DFT results

formula & symmetry & case & method & remark & result \\
\hline
InSbS$_3$ & Pnma & vanadium replacing indium & r2SCAN+rVV10 with HSE06 band edges & - & luminescence band width at 300 K for capture of an electron by the defect with charge +1 0.38 eV \\
Sc$_3$ZnC (scandium zinc carbide) & Imma & - & r²SCAN & - & density of electronic states at ε$_F$ 0.85 per eV per atom \\
RbAuF4 & I4/mcm & holes & r2SCAN with spin–orbit coupling & The holes are so heavy that they may hop rather than move in bands, which the calculation assumes & absolute Seebeck coefficient S(T = 900 K) at doping level N = 1e+18 cm⁻³ 840 μV/K; absolute Seebeck coefficient S(T = 900 K) at doping level N = 1e+19 cm⁻³ 641 μV/K; absolute Seebeck coefficient S(T = 900 K) at doping level N = 1e+20 cm⁻³ 442 μV/K; absolute Seebeck coefficient S(T = 900 K) at doping level N = 1e+21 cm⁻³ 240 μV/K \\
Cs$_3$CuBr$_5$ (cesium copper bromide) & I422 & - & r2SCAN+U+rVV10 & - & average Bader volume per Cs atom 38.6 Å³; average Bader volume per Cu atom 14.2 Å³; average Bader volume per Br atom 41.8 Å³ \\
SrMoN$_3$ (strontium molybdenum nitride) & P1 & V$_{N}$, site 1a at 0.65 0.38 0.68, in equilibrium with the phases into which the crystal would decompose & r2SCAN with HSE06 band edges & further charges may be stable & charge-state +1 formation energy (E$_F$ at the VB maximum) -1.37 eV \\
Hf$_3$GaC$_2$ (hafnium gallium carbide) & P6$_3$/mmc & - & r²SCAN & - & volume per atom 15.0 Å^3/atom \\
Sr3RhCu & P21/m & - & r²SCAN & - & E$_f$ -0.12 eV/atom \\
AlV$_3$O$_9$ (aluminum vanadium oxide) & C2/c & (10$\bar{1}$) facet, O termination above O, from the bulk band edges & r²SCAN & - & surface electron affinity 6.53 eV \\
Ti$_4$CuGaC$_2$ (titanium copper gallium carbide) & P$\bar{6}$m2 & - & r²SCAN & - & Cu atomic magnetic moment μ(Cu) 0.06 μ_B \\
MoTaSnS6 & Cm & - & r2SCAN+rVV10 & - & mass per unit volume 5.385 g cm⁻³; average nearest-neighbor distance ⟨d$_{NN}$⟩ 2.466 Å; lattice constant a 18.22 Å; unit cell dimension b 3.412 Å; length of lattice vector c 5.833 Å; angle between the a and c axes of the conventional cell 90.37 deg \\
CaSc2Pt3 & P4/mmm & - & N12 & - & E$_f$ -1.01 eV/atom \\
MgCd$_2$S$_3$ (magnesium cadmium sulfide) & P$\bar{3}$m1 & -1.5% biaxial strain in the (0001) plane & GGA-PBEsol & - & softest optical mode frequency at q = 0 (negative if unstable) 80.00 cm-1; average lattice thermal conductivity at 300 K 2.553 W/m-K; κ$_L$ (⊥ c, 300 K) 2.637 W/m-K; c-axis component of the lattice thermal conductivity tensor at 300 K 2.386 W/m-K; lattice thermal conductivity (κ$_{xx}$ + κ$_{yy}$ + κ$_{zz}$)/3 at 300 K with one isotope per element 2.564 W/m-K \\
a-B$_{0.54}$C$_{0.33}$N$_{0.13}$ (ρ = 2.160 g/cm³) & - & - & r2SCAN with HSE06's shift & a learned potential made the glass; this method failed a lab check: refractive index & RI at 633 nm 2.873 \\
Ba3TaN3Cl2 & P63cm & - & HSE & - & theoretical direct gap E$_g$^dir 3.05 eV; theoretical fundamental gap including spin–orbit effects 2.96 eV; theoretical lowest direct bandgap including spin-orbit interaction 3.04 eV \\
Ho(OH)$_2$Cl & P2$_1$/m & at 300 K & r2SCAN+rVV10 & - & median speed of heat-carrying phonons along the highest-κ direction 1.9 km s⁻¹; median heat-carrier lifetime in the most thermally conductive direction 6.9 ps \\
RuSb on GaN(000-1) & - & - & r²SCAN & - & interface energy 1.66 J m⁻² \\
CdZnSn2Sb4 & I-4 & - & r2SCAN with spin–orbit coupling & The undoped crystal's own electrons and holes change the coefficient by 10 μV/K or more up to 10¹⁹ per cm³ at 300 K, up to 10¹⁹ at 600 K and up to 10²⁰ at 900 K, and the second set's often at heavier doping and lower temperature too. Those values, of which some even have their sign reversed, hang on the gap, and on giving electrons and holes the same relaxation time. r2SCAN usually makes a gap too narrow & intrinsic σ/τ at 300 K 0.38 ×10¹⁸ per Ω m s; intrinsic σ/τ at 600 K 1.4 ×10¹⁸ per Ω m s; intrinsic σ/τ at 900 K 3.5 ×10¹⁸ per Ω m s \\
LaNi$_2$GeSb & P4/nmm & - & r²SCAN & - & mass per unit volume 8.06 g cm⁻³; incompressibility K 113 GPa \\
Mg$_3$MnO$_4$ (magnesium manganese oxide) & I4/mmm & (100) facet, 10.6 Å film & rigid-ion Morse (force field) & not the ground state & surface energy 1.05 J m⁻² \\
cubic ScN(100)/orthorhombic AlGaN$_2$(010) [wurtzite (10-10)] junction & - & - & r2SCAN+rVV10 & - & ideal work of separation 1.22 J m⁻²; shortest nearest-neighbor distance across the interface 2.13 Å; interface dipole barrier -1.16 eV \\
Sr$_2$DyNbO$_6$ (strontium dysprosium niobium oxide) & P2$_1$/c & - & r²SCAN & - & electron effective mass m* 1.00 m_e \\
Y$_3$BiSe (yttrium bismuth selenide) & Pnma & - & r2SCAN+rVV10 & - & average Bader volume per Y atom 20.6 Å³; average Bader volume per Bi atom 44.3 Å³; average Bader volume per Se atom 30.8 Å³ \\
C$_7$H$_5$N$_3$O & P2$_1$/c & - & r2SCAN+rVV10 & - & electric field gradient V$_{zz}$ at O 19.4 ×10²¹ V/m²; asymmetry parameter η of the O EFG tensor 0.16; magnitude of e²qQ/h at the O site 12.0 MHz; max. NQR freq. (O) 3.58 MHz \\
1L-WSSe (S side down) on a W(100) electrode & - & - & r2SCAN+rVV10 & - & unrelaxed work of adhesion 1.977 J m⁻²; interface distance d 2.23 Å; work function Φ of the contact 4.211 eV; VL shift on addition of the two-dimensional layer -0.376 eV \\
K$_3$VO$_3$S & P2$_1$/m & F$_{O}$, site 2e at 0.69 0.25 0.52, in the growth that favours it most & r2SCAN with HSE06 band edges & - & charge-state +1 formation energy (E$_F$ at the VB maximum) -1.44 eV; charge-state 0 formation energy (E$_F$ at the VB maximum) 0.80 eV \\
tetragonal yttrium dicarbide & I4/mmm & +1% uniaxial strain along [110] & HISS & - & softest optical mode frequency at q = 0 (negative if unstable) 319.2 cm-1 \\
Ba$_{0.5}$Pb$_{0.5}$TiO$_3$/AgNbO$_3$ heterojunction (substrate: AgNbO$_3$(001)) & - & - & a dielectric-dependent hybrid with spin–orbit coupling & - & valence band offset ΔE$_v$ (positive if lower in the second layer) 0.160 eV; theoretical E$_g$(first layer) 2.506 eV; theoretical E$_g$(second layer) 2.263 eV \\
Mg-Ag-Al compound MgAg$_6$Al$_2$ & Immm & (101) facet & r²SCAN & - & surface energy 1.07 J m⁻² \\
MgCd$_4$Se$_5$ (magnesium cadmium selenide) & R3m & - & r2SCAN and r2SCAN+rVV10 & - & wavenumber of the highest-lying longitudinal polar phonon 318 cm-1 \\
Hf$_2$ZrIr$_2$CuAl$_3$ & Amm2 & - & r²SCAN & - & ε″ (interband, 0.5 eV) 13; ε″ (interband, 0.75 eV) 25; ε″ (interband, 1 eV) 41; ε″ (interband, 1.25 eV) 39; ε″ (interband, 1.5 eV) 37; ε″ (interband, 2 eV) 23 \\
Mg-Zn-Ga compound Mg$_2$ZnGa$_3$ & Cmcm & - & r²SCAN & - & E$_f$ -0.07 eV/atom \\
MgFe$_2$PdO$_6$ (magnesium iron palladium oxide) & Pna2$_1$ & - & r2SCAN+U & - & E$_f$ -1.61 eV/atom \\